DFT results

Within HSE, the (101) surface of Co2Al3 (I4/mmm) (8.6 Å film) (remark: doubtful) is found to have a work function φ of 4.1 eV.
Heusler Ni2FeGa was studied in r²SCAN, where its volume per atom equals 12 Å³ per atom.
La4AsO2 (#1) was studied in r2SCAN+rVV10, where its formation energy equals -2.3 eV/atom.
A Tb-on-Ag substitution in AgCu₂PSe₄ (#121) was studied in r2SCAN with HSE06 band edges (remark: further charges may be stable; 4f levels left out), where its (2+/+) charge transition level above the VBM equals 0.62 eV, its (2+/+) charge transition level below the CBM equals 0.63 eV, its (+/0) charge transition level above the VBM equals 0.68 eV and its (+/0) charge transition level below the CBM equals 0.58 eV.
Within r²SCAN, ScAgAu2Zn2 (P-3m1) is found to have a ρλ along the worst axis of 13.8 ×10⁻¹⁶ Ω m².
KAg2YCl6 (R3) was studied in HSE, where its calculated electronic band gap equals 4.0 eV.
Y2ZrNiCu2Al3 (#38) was studied in SevenNet-l3i5 (machine-learned potential), where its bulk modulus B_0 equals 89 GPa.
Within HSE06+D3, BaMgHgSb2 (#156) is found to have a magnetization M of 0.0 μB/atom.
Zr2AgZn (#123) was studied in SOGGA, where its lowest optical-branch frequency at the BZ center (negative for an imaginary mode) equals 108.1 cm-1.
TiMnO4 (#14) was studied in BEEF-vdW, where its largest atomic spin magnetic moment equals 2.612 Bohr magnetons.
BaCoRhGe2 (#119) was studied in r²SCAN, where its Ge NQCC (absolute value) equals 21.1 MHz and its highest pure quadrupole resonance frequency of germanium equals 3.50 MHz.
Within r²SCAN, ZrCoSi (#62) is found to have a mean atoms-in-molecules (AIM) basin volume for Zr of 13.5 Å^3, a mean atoms-in-molecules (AIM) basin volume for Co of 14.1 Å^3 and a mean atoms-in-molecules (AIM) basin volume for Si of 16.8 Å^3.
Within r²SCAN, Mg5Ag4Ge (#123) is found to have a plasma energy ħω_p of 7.04 eV, a root-mean-square Fermi velocity of 11.1 ×10⁵ m/s, an electrical resistivity times electron MFP of 11.8 ×10⁻¹⁶ Ω m², a minimum unscreened plasma frequency of 5.97 eV, a maximum plasma energy ħω_p of 7.52 eV and a ρλ product along the best axis of 10.4 ×10⁻¹⁶ Ω m².
Within r²SCAN, Ba3Al2N4 (Pnna) (at 300 K) is found to have a third-order force as a percentage of the second-order force for classical thermal displacements of 15, a four-phonon share of heat-carrying phonon scattering in per cent of 6 and a coherence contribution to lattice thermal conductivity in percent of 16.
Within r2SCAN+rVV10, amorphous Bi48Ta35Pb17 oxide (remark: a learned potential made the glass) is found to have a density (d) of 8.363 g/cm^3, a modulus of elasticity of 51.193 GPa, a mean cationic coordination number ⟨CN⟩ of 5.521, an avg. bond length of 2.226 Å and an E_form of -2.095 eV/atom.
a hexagonal Zr3Al3C5(0001)/rhombohedral CrCl3(0001) junction was studied in r2SCAN+rVV10 (remark: this method failed a lab check: work of separation), where its work of separation W_sep equals 1.53 J/m².